{"compound": "TiFeGe2", "space_group": "P4/nmm", "method": "r2SCAN meta-GGA", "unit cell volume [Å³]": 119.5, "number of formula units Z": 2}